First-principles data

When ZrCu [Cm, No. 8] is calculated with r2SCAN, the nearest neighbours (Cu–Cu) is 2.55 Å and the nearest neighbours (Zr–Cu) is 2.66 Å.
We ran r2SCAN on HoPtGa [Pnma] and found that its nearest neighbours (Pt–Ga) is 2.58 Å and its nearest neighbours (Ho–Pt) is 2.89 Å.
When Nd₂Ni₅B₄ [C2/m, No. 12] is calculated with r2SCAN, the nearest neighbours (B–B) is 1.68 Å, the nearest neighbours (Ni–B) is 2.02 Å and the nearest neighbours (Nd–B) is 2.86 Å.
We ran r2SCAN+rVV10 on Ag2BiSbTe4 [P2/m] and found that its nearest neighbours (Ag–Te) is 2.97 Å, its nearest neighbours (Sb–Te) is 3.09 Å and its nearest neighbours (Bi–Te) is 3.13 Å.
We ran r2SCAN on La₃Ru₂Ag [P4/mmm, No. 123] and found that its nearest neighbours (La–Ru) is 3.00 Å and its nearest neighbours (La–Ag) is 3.36 Å.
When La₅AuS₄ [C2/m, No. 12] is calculated with r2SCAN+rVV10, the nearest neighbours (La–S) is 2.92 Å and the nearest neighbours (La–Au) is 3.04 Å.
We ran r2SCAN+rVV10 on AsP [P2₁/m, No. 11] and found that its nearest neighbours (P–P) is 2.28 Å and its nearest neighbours (As–P) is 2.37 Å.
When AgAl₂Te₄ [P4̄2m, No. 111] is calculated with r2SCAN+rVV10, the nearest neighbours (Al–Te) is 2.62 Å and the nearest neighbours (Ag–Te) is 2.76 Å.
We ran r2SCAN on La₂SnF₈ [C2/m, No. 12] and found that its nearest neighbours (La–F) is 2.38 Å and its nearest neighbours (Sn–F) is 2.46 Å.
We ran r2SCAN on Na₃LiSb₂S₆ [C2/m, No. 12] and found that its nearest neighbours (Sb–S) is 2.63 Å, its nearest neighbours (Li–S) is 2.68 Å and its nearest neighbours (Na–S) is 2.84 Å.
We ran r2SCAN on TlPuO₄ [P2₁/c, No. 14] and found that its nearest neighbours (Pu–O) is 1.82 Å and its nearest neighbours (Tl–O) is 2.76 Å.
When YbHg [Pm3̄m, No. 221] is calculated with r2SCAN, the nearest neighbours (Yb–Hg) is 3.20 Å.
When ordered ZnTe₀.₈Se₀.₂ [P3m1, No. 156] is calculated with r2SCAN+rVV10, the nearest neighbours (Zn–Se) is 2.45 Å and the nearest neighbours (Zn–Te) is 2.61 Å.
When Cu₃Ag₂Au₃ [Immm, No. 71] is calculated with r2SCAN, the nearest neighbours (Cu–Au) is 2.68 Å and the nearest neighbours (Cu–Ag) is 2.72 Å.
When Rb₂ThS₃ [C2/m, No. 12] is calculated with r2SCAN+rVV10, the nearest neighbours (Th–S) is 2.81 Å and the nearest neighbours (Rb–S) is 3.16 Å.
We ran r2SCAN+rVV10 on KYMnSe₃ [Cmcm, No. 63] and found that its nearest neighbours (Mn–Se) is 2.47 Å, its nearest neighbours (Y–Se) is 2.87 Å and its nearest neighbours (K–Se) is 3.31 Å.
We ran r2SCAN on TiPd₁₂Al₃ [P4/mmm, No. 123] and found that its nearest neighbours (Pd–Al) is 2.70 Å, its nearest neighbours (Pd–Pd) is 2.74 Å and its nearest neighbours (Ti–Pd) is 2.74 Å.
We ran r2SCAN on AuGe [Fddd, No. 70] and found that its nearest neighbours (Au–Ge) is 2.63 Å.
When YRhAl₂ [Cmcm, No. 63] is calculated with r2SCAN, the nearest neighbours (Rh–Al) is 2.54 Å and the nearest neighbours (Y–Rh) is 2.80 Å.
We ran r2SCAN+U+rVV10 on Fe₃(O₂)₄(PO₄)₂ [P1̄, No. 2] and found that its nearest neighbours (O–O) is 1.21 Å, its nearest neighbours (P–O) is 1.53 Å and its nearest neighbours (Fe–O) is 1.95 Å.
When Ba2CrS3 [Pnma] is calculated with r2SCAN+rVV10, the nearest neighbours (Cr–S) is 2.38 Å and the nearest neighbours (Ba–S) is 3.07 Å.
When Ac₃ONSe₂ [C2/m, No. 12] is calculated with r2SCAN+rVV10, the nearest neighbours (Ac–N) is 2.32 Å, the nearest neighbours (Ac–O) is 2.52 Å and the nearest neighbours (Ac–Se) is 3.08 Å.
We ran r2SCAN+U on V3O4F2 [P21] and found that its nearest neighbours (V–O) is 1.75 Å and its nearest neighbours (V–F) is 2.04 Å.
We ran r2SCAN+U+rVV10 on ordered TiI₂.₅Br₀.₅ [Amm2, No. 38] and found that its nearest neighbours (Ti–Br) is 2.60 Å and its nearest neighbours (Ti–I) is 2.81 Å.
When C₁₂H₁₄Cl₂N₂Sn [P2₁/c, No. 14] is calculated with r2SCAN+rVV10, the nearest neighbours (H–C) is 1.08 Å, the nearest neighbours (N–C) is 1.34 Å, the nearest neighbours (C–C) is 1.38 Å, the nearest neighbours (Sn–C) is 2.13 Å and the nearest neighbours (Sn–Cl) is 2.58 Å.
We ran r2SCAN on TaNb₂W₃Mo₆ [Immm, No. 71] and found that its nearest neighbours (W–Mo) is 2.75 Å, its nearest neighbours (Nb–Mo) is 2.76 Å and its nearest neighbours (Ta–Mo) is 2.76 Å.
When LaCo₂SiP [I4mm, No. 107] is calculated with r2SCAN, the nearest neighbours (Co–P) is 2.25 Å, the nearest neighbours (Co–Si) is 2.28 Å and the nearest neighbours (La–Co) is 3.14 Å.
We ran r2SCAN on CaRhZnGe₂ [I4̄m2, No. 119] and found that its nearest neighbours (Rh–Ge) is 2.49 Å, its nearest neighbours (Zn–Ge) is 2.49 Å and its nearest neighbours (Ca–Ge) is 3.18 Å.
We ran r2SCAN+U+rVV10 on C₈H₁₆Mn₃N₆O₁₆ [P1̄, No. 2] and found that its nearest neighbours (O–H) is 0.97 Å, its nearest neighbours (C–O) is 1.24 Å, its nearest neighbours (N–N) is 1.33 Å, its nearest neighbours (C–N) is 1.34 Å and its nearest neighbours (Mn–O) is 2.13 Å.
When TlAg(SO₄)₂ [C2/m, No. 12] is calculated with r2SCAN, the nearest neighbours (S–O) is 1.44 Å, the nearest neighbours (Tl–O) is 2.24 Å and the nearest neighbours (Ag–O) is 2.39 Å.
When Sc₅IrPt₄ [P4/mmm, No. 123] is calculated with r2SCAN, the nearest neighbours (Sc–Ir) is 2.81 Å and the nearest neighbours (Sc–Pt) is 2.83 Å.
When Ca2NpTcN5 [Cmc21] is calculated with r2SCAN, the nearest neighbours (Tc–N) is 1.71 Å, the nearest neighbours (Np–N) is 2.14 Å and the nearest neighbours (Ca–N) is 2.41 Å.